formula & space group & functional & result & measured \\
\hline
La2CuP2O & C2/m, No. 12 & r²SCAN & shear elastic modulus 43.0 GPa; tensile modulus 112 GPa; lateral contraction ratio ν 0.30; crystallographic density Dx 5.75 g/cc; bulk modulus B 89.9 GPa; universal anisotropy index (5G_V/GR + KV/KR − 6) 0.99 & - \\
ScGaO3 & R-3, No. 148 & r²SCAN & shear elastic modulus 87.4 GPa; tensile modulus 230 GPa; lateral contraction ratio ν 0.32; crystallographic density Dx 5.08 g/cc; bulk modulus B 208 GPa; universal anisotropy index (5G_V/GR + KV/KR − 6) 0.65 & - \\
Ag3CuSe2 & I4132 & r²SCAN & shear elastic modulus 13.2 GPa; tensile modulus 36.2 GPa; lateral contraction ratio ν 0.38; crystallographic density Dx 7.37 g/cc; bulk modulus B 49.2 GPa; universal anisotropy index (5G_V/GR + KV/KR − 6) 0.02 & Ag1.5Cu0.5Se (alloy, fcc, Fm-3m): density = 7.9 g/cm³ (573 K, X-ray diffraction) \\
AsPO4 & Pnma, No. 62 & r2SCAN+rVV10 & shear elastic modulus 27.0 GPa; tensile modulus 67.4 GPa; lateral contraction ratio ν 0.25; crystallographic density Dx 3.79 g/cc; bulk modulus B 32.9 GPa; universal anisotropy index (5G_V/GR + KV/KR − 6) 2.3 & - \\
La3TiIn12 & P4/mmm, No. 123 & r²SCAN & shear elastic modulus 27.6 GPa; tensile modulus 71.0 GPa; lateral contraction ratio ν 0.29; crystallographic density Dx 7.45 g/cc; bulk modulus B 55.3 GPa; universal anisotropy index (5G_V/GR + KV/KR − 6) 0.09 & - \\
Na2RaSiO4 & I-42m, No. 121 & r²SCAN & shear elastic modulus 35 GPa; tensile modulus 92 GPa & - \\
YSc3Mg2 & P4/mmm, No. 123 & r²SCAN & shear elastic modulus 27.6 GPa; tensile modulus 69.6 GPa; lateral contraction ratio ν 0.26; crystallographic density Dx 2.98 g/cc; bulk modulus B 48.7 GPa; universal anisotropy index (5G_V/GR + KV/KR − 6) 3.8 & - \\
Ba4PdSb2 & I-42d, No. 122 & r²SCAN & shear elastic modulus 15 GPa; tensile modulus 37 GPa & - \\
Y4CoGa & C2/c, No. 15 & r²SCAN & shear elastic modulus 19.9 GPa; tensile modulus 52.6 GPa; lateral contraction ratio ν 0.32; crystallographic density Dx 5.13 g/cc; bulk modulus B 47.7 GPa; universal anisotropy index (5G_V/GR + KV/KR − 6) 3.6 & - \\
Ca2Ag12Al5 & R-3m, No. 166 & r²SCAN & shear elastic modulus 34.1 GPa; tensile modulus 90.4 GPa; lateral contraction ratio ν 0.33; crystallographic density Dx 7.06 g/cc; bulk modulus B 86.5 GPa; universal anisotropy index (5G_V/GR + KV/KR − 6) 0.13 & - \\
MgCuAu14 & P4/mmm, No. 123 & r²SCAN & shear elastic modulus 20.3 GPa; tensile modulus 58.2 GPa; lateral contraction ratio ν 0.43; crystallographic density Dx 17.2 g/cc; bulk modulus B 147 GPa; universal anisotropy index (5G_V/GR + KV/KR − 6) 1.3 & - \\
In31MoSe40S8 & P1, No. 1 & r2SCAN+rVV10 & shear elastic modulus 19 GPa; tensile modulus 48 GPa & - \\
Pd2Ag3Au6 & C2/m & r²SCAN & shear elastic modulus 30.4 GPa; tensile modulus 85.1 GPa; lateral contraction ratio ν 0.40; crystallographic density Dx 15.3 g/cc; bulk modulus B 143 GPa; universal anisotropy index (5G_V/GR + KV/KR − 6) 1.1 & - \\
Bi6WO12 & R-3 & r²SCAN & shear elastic modulus 28.0 GPa; tensile modulus 73.8 GPa; lateral contraction ratio ν 0.32; crystallographic density Dx 9.19 g/cc; bulk modulus B 65.1 GPa; universal anisotropy index (5G_V/GR + KV/KR − 6) 3.3 & - \\
ThTaN3 & Pnma & r²SCAN & shear elastic modulus 141 GPa; tensile modulus 358 GPa & - \\
Rh3Sn4 & C2/m, No. 12 & r²SCAN & shear elastic modulus 41.5 GPa; tensile modulus 112 GPa; lateral contraction ratio ν 0.35; crystallographic density Dx 9.31 g/cc; bulk modulus B 115 GPa; universal anisotropy index (5G_V/GR + KV/KR − 6) 1.4 & - \\